Computed values

B2NP (space group I-42d) was studied in DFT-r2SCAN, where its conventional cell volume (Z = 4) equals 137.6 Å³.

Within DFT-r2SCAN, BaPt4Ga (space group Cmmm, orthorhombic) is found to have a conventional cell volume (Z = 2) of 231.4 Å³.